1. hexagonal manganese antimonide: optB88-vdW volume of the unit cell (4 atoms) 80.64 Å³
2. triclinic Sc<sub>2</sub>Mo<sub>2</sub>BC<sub>2</sub> (P1, triclinic): DFT (r2SCAN) volume of the unit cell 188.2 Å³, number of formula units Z 2
3. L12 Ni3Fe (Pm-3m): SCAN volume of the unit cell (Z = 1) 42.78 Å³, volume per atom 10.70 Å³
4. NdNi2SbO6 (C2/m): r²SCAN+U+rVV10 volume of the unit cell 262.0 Å³, number of atoms in the cell 20, volume per atom 13.10 Å³
5. rhombohedral MoCo<sub>3</sub>GeSi<sub>3</sub> (R3, rhombohedral): DFT (PBEsol) volume of the unit cell (hexagonal axes) 288.2 Å³, number of atoms in the cell 24, volume per atom 12.01 Å³
6. monoclinic Ag<sub>2</sub>CuMgF<sub>6</sub> (P2<sub>1</sub>/c, monoclinic): r²SCAN+U volume of the unit cell 242.2 Å³, number of atoms in the cell 20
7. monoclinic TaSbO<sub>5</sub> (P2/m, monoclinic): DFT (r2SCAN) volume of the unit cell (Z = 2) 171.0 Å³, volume per atom 12.22 Å³
8. CsNa2Cl3 (Immm): r²SCAN+rVV10 volume of the unit cell 344.4 Å³, number of atoms in the cell 12, volume per atom 28.70 Å³
9. orthorhombic Bi<sub>2</sub>MoO<sub>6</sub> (Fmm2, orthorhombic): DFT (r2SCAN) volume of the unit cell (36 atoms) 506.5 Å³, volume per atom 14.07 Å³
10. monoclinic ScZr<sub>3</sub>N<sub>5</sub> (Cm, monoclinic): DFT (r2SCAN) volume of the unit cell 240.3 Å³, number of formula units Z 2
11. trigonal LuCuSSe (P3m1, trigonal): MS1 volume of the unit cell 83.35 Å³, number of atoms in the cell 4
12. hexagonal BaCdOSe (P6<sub>3</sub>mc, hexagonal): DFT (LDA) volume of the unit cell (Z = 2) 189.4 Å³, volume per atom 23.68 Å³